First-principles data

BeCd₃Te₄ in P4̄3m was studied in r2SCAN shifted to the HSE06 gap + SOC, where its refractive index at long wavelengths equals 2.69, its electronic permittivity equals 7.21, its refractive index at 589 nm equals 3.02, its onset of direct absorption at 1 per μm equals 1.90 eV, its calculated onset above band gap equals 0.06 eV and its onset of direct absorption at 10 per μm equals 2.94 eV. Ge₂BrCl₃ in C2/m was studied in r2SCAN+rVV10 shifted to the HSE06 gap, where its refractive index at long wavelengths equals 2.10, its electronic permittivity equals 4.43, its refractive index at 589 nm equals 2.19, its birefringence at long wavelengths equals 0.198, its birefringence at 589 nm equals 0.237 and its Abbe number equals 17. LiK₅Br₆ in C2/m was studied in r2SCAN+rVV10 shifted to the HSE06 gap, where its refractive index at long wavelengths equals 1.64, its electronic permittivity equals 2.69, its refractive index at 589 nm equals 1.66, its birefringence at long wavelengths equals 0.000, its birefringence at 589 nm equals 0.000 and its Abbe number equals 38. Within r2SCAN shifted to the HSE06 gap, NpZnBa₂O₆ in Fm3̄m is found to have a refractive index at long wavelengths of 2.12, an electronic permittivity of 4.51, a refractive index at 589 nm of 2.19, a Abbe number of 25, an onset of direct absorption at 1 per μm of 4.07 eV and a calculated onset above band gap of 0.32 eV. Within r2SCAN+rVV10 shifted to the HSE06 gap, Na2LiNpI6 in R3 is found to have a refractive index at long wavelengths of 1.89, an electronic permittivity of 3.57, a refractive index at 589 nm of 1.94, a birefringence at long wavelengths of 0.026, a birefringence at 589 nm of 0.034 and a Abbe number of 27. Within r2SCAN+rVV10 shifted to the HSE06 gap, Tl3I2Br in Immm is found to have a refractive index at long wavelengths of 2.34, an electronic permittivity of 5.47, a refractive index at 589 nm of 2.52, a birefringence at long wavelengths of 0.004, a birefringence at 589 nm of 0.006 and an onset of direct absorption at 1 per μm of 2.66 eV. KCaNpCl6 in P-31c was studied in r2SCAN+rVV10 shifted to the HSE06 gap, where its refractive index at long wavelengths equals 1.63, its electronic permittivity equals 2.65, its refractive index at 589 nm equals 1.65, its birefringence at long wavelengths equals 0.041, its birefringence at 589 nm equals 0.046 and its Abbe number equals 44. Within r2SCAN shifted to the HSE06 gap, Li₂BrCl in P4̄m2 is found to have a refractive index at long wavelengths of 1.62, an electronic permittivity of 2.64, a refractive index at 589 nm of 1.64, a birefringence at long wavelengths of 0.003, a birefringence at 589 nm of 0.003 and a Abbe number of 45. NpK₃Sb₂Se₆ in C2/m was studied in r2SCAN+rVV10 shifted to the HSE06 gap, where its refractive index at long wavelengths equals 2.73, its electronic permittivity equals 7.46, its refractive index at 589 nm equals 3.06, its birefringence at long wavelengths equals 0.275, its birefringence at 589 nm equals 0.431 and its onset of direct absorption at 1 per μm equals 2.37 eV. VTlCl₄ in I4₁/amd was studied in r2SCAN+U+rVV10 shifted to the HSE06 gap, where its refractive index at long wavelengths equals 1.78, its electronic permittivity equals 3.16, its refractive index at 589 nm equals 1.83, its birefringence at long wavelengths equals 0.046, its birefringence at 589 nm equals 0.053 and its Abbe number equals 20. GdScCl6 in C2 was studied in r2SCAN+rVV10 shifted to the HSE06 gap, where its refractive index at long wavelengths equals 1.78, its electronic permittivity equals 3.18, its refractive index at 589 nm equals 1.82, its birefringence at long wavelengths equals 0.038, its birefringence at 589 nm equals 0.041 and its Abbe number equals 33. CsBr₂F₁₁ in I4/mcm was studied in r2SCAN shifted to the HSE06 gap, where its refractive index at long wavelengths equals 1.58, its electronic permittivity equals 2.49, its refractive index at 589 nm equals 1.62, its birefringence at long wavelengths equals 0.026, its birefringence at 589 nm equals 0.044 and its Abbe number equals 19. Eu₃As₂S₈ in R3̄c was studied in r2SCAN+rVV10 shifted to the HSE06 gap, where its refractive index at long wavelengths equals 2.65, its electronic permittivity equals 7.00, its refractive index at 589 nm equals 1.58, its birefringence at long wavelengths equals 0.027, its birefringence at 589 nm equals 0.001 and its onset of direct absorption at 1 per μm equals 1.63 eV. Within r2SCAN shifted to the HSE06 gap, InCmS₃ in Pmc2₁ is found to have a refractive index at long wavelengths of 2.67, an electronic permittivity of 7.12, a refractive index at 589 nm of 2.92, a birefringence at long wavelengths of 0.054, a birefringence at 589 nm of 0.114 and an onset of direct absorption at 1 per μm of 2.41 eV. Within r2SCAN+rVV10 shifted to the HSE06 gap, Rb3Y2InS6 in C2/m is found to have a refractive index at long wavelengths of 2.20, an electronic permittivity of 4.84, a refractive index at 589 nm of 2.32, a birefringence at long wavelengths of 0.103, a birefringence at 589 nm of 0.147 and a Abbe number of 12. Within r2SCAN+rVV10 shifted to the HSE06 gap, galena (lead sulphide) in Fm3̄m is found to have a refractive index at long wavelengths of 3.71, an electronic permittivity of 13.7, a refractive index at 589 nm of 4.49, an onset of direct absorption at 1 per μm of 0.94 eV, a calculated onset above band gap of 0.14 eV and an onset of direct absorption at 10 per μm of 1.99 eV. Experiment gives it a refractive index of 4.2 (at 1900 nm, 298 K) and an electronic permittivity of 17.2 (NaCl type, 300 K). Within r2SCAN+rVV10 shifted to the HSE06 gap, C₁₀H₁₀ClCrNO₃ in P1̄ is found to have a refractive index at long wavelengths of 1.90, an electronic permittivity of 3.60, a refractive index at 589 nm of 1.98, a birefringence at long wavelengths of 0.448, a birefringence at 589 nm of 0.527 and a Abbe number of 13. KTl2UCl8 in P2/m was studied in r2SCAN+rVV10 shifted to the HSE06 gap, where its refractive index at long wavelengths equals 1.91, its electronic permittivity equals 3.66, its refractive index at 589 nm equals 2.09, its birefringence at long wavelengths equals 0.123, its birefringence at 589 nm equals 0.429 and its onset of direct absorption at 1 per μm equals 1.97 eV. PbEuO₂H₂Br₂ in Cm was studied in r2SCAN shifted to the HSE06 gap, where its refractive index at long wavelengths equals 2.04, its electronic permittivity equals 4.17, its refractive index at 589 nm equals 1.89, its birefringence at long wavelengths equals 0.143, its birefringence at 589 nm equals 0.190 and its onset of direct absorption at 1 per μm equals 1.79 eV. CdCu₂I₂Br₂ in P2 was studied in r2SCAN+rVV10 shifted to the HSE06 gap, where its refractive index at long wavelengths equals 2.13, its electronic permittivity equals 4.52, its refractive index at 589 nm equals 2.25, its birefringence at long wavelengths equals 0.047, its birefringence at 589 nm equals 0.063 and its onset of direct absorption at 1 per μm equals 2.40 eV. Within r2SCAN+U shifted to the HSE06 gap, MnRaF₄ in Cmc2₁ is found to have a refractive index at long wavelengths of 1.54, an electronic permittivity of 2.38, a refractive index at 589 nm of 1.55, a birefringence at long wavelengths of 0.014, a birefringence at 589 nm of 0.015 and a Abbe number of 78. Within r2SCAN+U shifted to the HSE06 gap, Fe₇Ca₂O₁₁ in C2/m is found to have a refractive index at long wavelengths of 2.29, an electronic permittivity of 5.23, a refractive index at 589 nm of 2.46, a birefringence at long wavelengths of 0.068, a birefringence at 589 nm of 0.171 and an onset of direct absorption at 1 per μm of 1.78 eV. GaScNa₂Cs₄F₁₂ in R3̄m was studied in r2SCAN shifted to the HSE06 gap, where its refractive index at long wavelengths equals 1.49, its electronic permittivity equals 2.22, its refractive index at 589 nm equals 1.50, its birefringence at long wavelengths equals 0.002, its birefringence at 589 nm equals 0.002 and its Abbe number equals 88. Within r2SCAN+rVV10 shifted to the HSE06 gap, USr₃S₆ in R3̄c is found to have a refractive index at long wavelengths of 2.37, an electronic permittivity of 5.61, a refractive index at 589 nm of 2.63, a birefringence at long wavelengths of 0.090, a birefringence at 589 nm of 0.122 and an onset of direct absorption at 1 per μm of 2.56 eV. Within r2SCAN+rVV10 shifted to the HSE06 gap, SnRb₄O₃ in Cc is found to have a refractive index at long wavelengths of 1.88, an electronic permittivity of 3.55, a refractive index at 589 nm of 2.02, a birefringence at long wavelengths of 0.042, a birefringence at 589 nm of 0.075 and an onset of direct absorption at 1 per μm of 2.85 eV. ZnCa₂P₂ in P2₁/c was studied in r2SCAN shifted to the HSE06 gap, where its refractive index at long wavelengths equals 2.90, its electronic permittivity equals 8.41, its refractive index at 589 nm equals 3.36, its birefringence at long wavelengths equals 0.063, its birefringence at 589 nm equals 0.095 and its onset of direct absorption at 1 per μm equals 2.35 eV. ZnCu₂SiTe₂Se₂ in C2 was studied in r2SCAN shifted to the HSE06 gap, where its refractive index at long wavelengths equals 2.95, its electronic permittivity equals 8.70, its refractive index at 589 nm equals 3.41, its birefringence at long wavelengths equals 0.127, its birefringence at 589 nm equals 0.225 and its onset of direct absorption at 1 per μm equals 1.43 eV. Within r2SCAN+rVV10 shifted to the HSE06 gap, NpSm₃K₄S₈ in R3̄m is found to have a refractive index at long wavelengths of 2.21, an electronic permittivity of 4.88, a refractive index at 589 nm of 2.43, a birefringence at long wavelengths of 0.204, a birefringence at 589 nm of 0.408 and an onset of direct absorption at 1 per μm of 1.87 eV. Within r2SCAN shifted to the HSE06 gap + SOC, URb₂O₂I₄ in C2/m is found to have a refractive index at long wavelengths of 1.91, an electronic permittivity of 3.66, a refractive index at 589 nm of 2.09, a birefringence at long wavelengths of 0.199, a birefringence at 589 nm of 0.419 and an onset of direct absorption at 1 per μm of 2.27 eV. (H3O)ClO4 in P21/c was studied in r2SCAN+rVV10 shifted to the HSE06 gap, where its refractive index at long wavelengths equals 1.57, its electronic permittivity equals 2.47, its refractive index at 589 nm equals 1.58, its birefringence at long wavelengths equals 0.037, its birefringence at 589 nm equals 0.038 and its Abbe number equals 80. CsP₂IO₈ in C2/m was studied in r2SCAN shifted to the HSE06 gap + SOC, where its refractive index at long wavelengths equals 1.89, its electronic permittivity equals 3.57, its refractive index at 589 nm equals 1.97, its birefringence at long wavelengths equals 0.094, its birefringence at 589 nm equals 0.119 and its Abbe number equals 14. PuMgF₆ in Fm3̄m was studied in r2SCAN shifted to the HSE06 gap, where its refractive index at long wavelengths equals 1.42, its electronic permittivity equals 2.01, its refractive index at 589 nm equals 1.43, its Abbe number equals 65, its onset of direct absorption at 1 per μm equals 3.87 eV and its calculated onset above band gap equals 0.01 eV.